Simulation summary

Crystal, Space group, System, Functional, Remark, Result, experiment
InNbTa2, P4/mmm, -, PBEsol+DMFT, -, electronic heat capacity coefficient γ 5.380 mJ/(mol K²), -
CNiSr, P4/nmm, -, r2SCAN+rVV10, -, energy above hull 248 meV/atom; cohesive energy 4.76 eV/atom; states at Fermi level 0.45 per eV per atom; unenhanced Sommerfeld coefficient 3.18 mJ/(mol K²); density 4.97 g/cm³, -
HfCo6Ge6, P6/mmm, -, r2SCAN meta-GGA, -, energy above hull 74 meV/atom; cohesive energy 4.62 eV/atom; states at Fermi level 0.50 per eV per atom; unenhanced Sommerfeld coefficient 15.2 mJ/(mol K²); density 9.64 g/cm³; formation energy with spin-orbit coupling -0.159 eV/atom, -
Pd3Ti2, Cmcm, -, "r2SCAN, harmonic, at constant volume", -, harmonic heat capacity at 298 K by r2SCAN 118.5 J/(mol K), -
FeTi2Ge2, P4/mbm, -, PBEsol+DMFT, -, electronic heat capacity coefficient γ 19.175 mJ/(mol K²), -
LaRuSn3, I4mm, -, PBEsol+DMFT, -, electronic heat capacity coefficient γ 4.850 mJ/(mol K²), -
Ge3Sc, Cmcm, -, r2SCAN meta-GGA, -, energy above hull 63 meV/atom; cohesive energy 4.30 eV/atom; states at Fermi level 0.31 per eV per atom; unenhanced Sommerfeld coefficient 2.96 mJ/(mol K²); density 5.91 g/cm³, -
B2Nb2Ru, Immm, -, r2SCAN meta-GGA, -, energy above hull 76 meV/atom; cohesive energy 6.95 eV/atom; states at Fermi level 0.49 per eV per atom; unenhanced Sommerfeld coefficient 5.85 mJ/(mol K²); density 8.59 g/cm³, -
CrTa2, Cmcm, -, r2SCAN meta-GGA, -, energy above hull 93 meV/atom; cohesive energy 6.38 eV/atom; states at Fermi level 0.89 per eV per atom; unenhanced Sommerfeld coefficient 6.27 mJ/(mol K²); density 14.47 g/cm³; formation energy with spin-orbit coupling 0.077 eV/atom, -
Sr2Ga3Sn, Fmmm, -, r2SCAN meta-GGA, -, energy above hull 0.0 meV/atom; cohesive energy 3.19 eV/atom; states at Fermi level 0.23 per eV per atom; unenhanced Sommerfeld coefficient 3.30 mJ/(mol K²); density 5.12 g/cm³; formation energy with spin-orbit coupling -0.630 eV/atom, -
HfTiVN3, Imm2, -, PBEsol+DMFT, -, electronic heat capacity coefficient γ 27.960 mJ/(mol K²), -
P2ScTi, R-3m, -, PBEsol+DMFT, -, electronic heat capacity coefficient γ 6.304 mJ/(mol K²), -
AlMoTiW, P4mm, -, PBEsol+DMFT, -, electronic heat capacity coefficient γ 5.848 mJ/(mol K²), -
VNi5Rh2, Pbam, -, r2SCAN meta-GGA, -, energy above hull 42 meV/atom; cohesive energy 4.99 eV/atom; states at Fermi level 0.75 per eV per atom; unenhanced Sommerfeld coefficient 14.16 mJ/(mol K²); density 9.78 g/cm³, -
amorphous W80La20 alloy (at.%), -, -, r2SCAN meta-GGA, a learned potential made the glass; the alloy has partly unmixed, vibrational entropy at 300 K 5.04 k_B per atom; zero-point energy 22.3 meV/atom, -
RuTa, P4/nmm, -, PBEsol+DMFT, -, electronic heat capacity coefficient γ 4.592 mJ/(mol K²), -
skutterudite Sn3Ir2Se3, R-3, -, r2SCAN meta-GGA, -, vibrational entropy (50 K) 28.0 J/(mol K); vibrational entropy (100 K) 94.4 J/(mol K); vibrational entropy (200 K) 204.8 J/(mol K); vibrational entropy (298 K) 278.4 J/(mol K); vibrational entropy (600 K) 413.6 J/(mol K); vibrational entropy (1000 K) 515.2 J/(mol K), -
alpha-Ti, P63/mmc, +6.75% shear strain between [0001] and [11-20], PBEsol+DMFT, -, electronic heat capacity coefficient γ 3.075 mJ/(mol K²), "unstrained Ti (hcp, P63/mmc): Sommerfeld coefficient 3.32 mJ/(mol K²)"
Mo3NiRh2, P-6m2, -, PBEsol+DMFT, -, electronic heat capacity coefficient γ 18.570 mJ/(mol K²), -
D022 NbAl3, I4/mmm, -, PBEsol+DMFT, -, electronic heat capacity coefficient γ 1.712 mJ/(mol K²), -
Fe2NiV, P4/mmm, at 2.5 GPa, PBEsol+DMFT, -, electronic heat capacity coefficient γ 34.956 mJ/(mol K²), -
scandium sesquiselenide (Sc2Se3), C2/c, -, r2SCAN meta-GGA, -, lowest optical phonon at the zone centre (negative if imaginary) 66.38 cm⁻¹; mean linear thermal expansion coefficient at 300 K 12.02 10⁻⁶/K; mean Grüneisen parameter at 300 K 1.207; heat capacity at constant pressure at 300 K 119.35 J/(mol K); entropy at 298.15 K 170.05 J/(mol K), -
AsRhZr, F-43m, -, r2SCAN meta-GGA, -, isochoric heat capacity (50 K) 15.6 J/(mol K); isochoric heat capacity (100 K) 44.7 J/(mol K); isochoric heat capacity (200 K) 65.1 J/(mol K); isochoric heat capacity (298 K) 70.2 J/(mol K); isochoric heat capacity (600 K) 73.5 J/(mol K); isochoric heat capacity (1000 K) 74.4 J/(mol K), -
H3NaNi, Pm-3m, -, r2SCAN meta-GGA, -, vibrational entropy (50 K) 2.0 J/(mol K); vibrational entropy (100 K) 13.0 J/(mol K); vibrational entropy (200 K) 38.0 J/(mol K); vibrational entropy (298 K) 59.5 J/(mol K); vibrational entropy (600 K) 114.5 J/(mol K); vibrational entropy (1000 K) 168.0 J/(mol K), -